r2SCAN meta-GGA run on NaCdBi (P-62m) finished: unit-cell volume (Z = 3) = 253.9 Å³
DFT (PBEsol) run on GaAl2N3 (Cmc21) finished: unit-cell volume = 258.3 Å³, number of formula units Z = 4
DFT-LDA run on CuSnO2 (P4/nmm) finished: unit-cell volume (8 atoms) = 106.5 Å³, volume per atom = 13.32 Å³
r2SCAN meta-GGA run on Ag2ZnGeTe4 (I-42m) finished: unit-cell volume = 489.9 Å³, number of atoms in the cell = 16
r2SCAN meta-GGA run on cupric pyrophosphate (P21/c) finished: unit-cell volume = 237.5 Å³, number of formula units Z = 2
DFT (PBEsol) run on Ti3Rh3Pt3Cu2Pd (P-1) finished: unit-cell volume (12 atoms) = 166.0 Å³, volume per atom = 13.84 Å³
r2SCAN+rVV10 run on CaCuO2 (Cmmm) finished: unit-cell volume = 91.93 Å³, number of formula units Z = 2
r2SCAN meta-GGA run on Be2PN3 (Imm2) finished: unit-cell volume (12 atoms) = 93.12 Å³
PET-OMAD-S (machine-learned potential) run on Mg2Sn2PAs3 (C2) finished: unit-cell volume = 429.3 Å³, number of formula units Z = 2, volume per atom = 26.83 Å³
r2SCAN meta-GGA run on palladium(II) sulfide (P42/mmc) finished: unit-cell volume (4 atoms) = 75.40 Å³
PBE+U run on Sr3HfMn2O9 (P-3m1) finished: unit-cell volume = 381.3 Å³, number of formula units Z = 2
r2SCAN meta-GGA run on TaNbVN3 (P3) finished: unit-cell volume = 128.0 Å³, number of atoms in the cell = 12
TM run on Ba3Mg3AsN2H3 (R3) finished: unit-cell volume (hexagonal axes, Z = 3) = 661.6 Å³
HSE06 hybrid DFT run on KLi2Sb (R3m) finished: unit-cell volume (hexagonal axes) = 364.6 Å³, number of formula units Z = 3, volume per atom = 30.39 Å³
DFT (PBEsol) run on HfTiC (Cmmm) finished: unit-cell volume (Z = 4) = 172.7 Å³
r2SCAN+rVV10+SOC run on Cu2CdPbS2Se2 (C2) finished: unit-cell volume = 372.1 Å³, number of atoms in the cell = 16
DFT (PBEsol) run on SrSbO2Br (P21/m) finished: unit-cell volume (10 atoms) = 219.0 Å³, volume per atom = 21.90 Å³
r2SCAN meta-GGA run on PbSn3Se4 (Cmmm) finished: unit-cell volume = 444.8 Å³, number of atoms in the cell = 16, volume per atom = 27.80 Å³
r2SCAN+rVV10 run on PtTh2N2 (P-3m1) finished: unit-cell volume = 97.25 Å³, number of formula units Z = 1
r2SCAN+rVV10 run on Ti2WPd (Immm) finished: unit-cell volume (8 atoms) = 122.7 Å³, volume per atom = 15.33 Å³
DFT-LDA run on WMoIrRu (Pmmm) finished: unit-cell volume = 57.49 Å³, number of formula units Z = 1
r2SCAN+rVV10 run on lutetium monotelluride (P-6m2) finished: unit-cell volume = 54.44 Å³, number of atoms in the cell = 2, volume per atom = 27.22 Å³
r2SCAN+D3(BJ) run on SnPtS2SeTe (P1) finished: unit-cell volume (12 atoms) = 286.9 Å³
DFT (PBE) run on NbW4 (R-3m) finished: unit-cell volume (hexagonal axes) = 246.2 Å³, number of atoms in the cell = 15
r2SCAN meta-GGA run on KAuCdTe2 (P2/c) finished: unit-cell volume = 349.8 Å³, number of formula units Z = 2
PET-MAD-S 1.6 (machine-learned potential) run on NaAuPbTe2 (P2/c) finished: unit-cell volume = 324.4 Å³, number of formula units Z = 2
AM05 run on NbSiC2 (P3m1) finished: unit-cell volume = 97.75 Å³, number of formula units Z = 2
r2SCAN meta-GGA run on Ti8IrSn2 (Immm) finished: unit-cell volume (22 atoms) = 392.3 Å³
r2SCAN meta-GGA run on GdY3Ag4 (P4/mmm) finished: unit-cell volume (Z = 1) = 191.8 Å³
r2SCAN meta-GGA run on LiSi2N3 (Cc) finished: unit-cell volume (Z = 4) = 227.0 Å³
r2SCAN meta-GGA run on cubic Laves phase SrPd2 (Fd-3m) finished: unit-cell volume (24 atoms) = 485.0 Å³
optB88-vdW run on YHg (Pm-3m) finished: unit-cell volume = 51.48 Å³, number of atoms in the cell = 2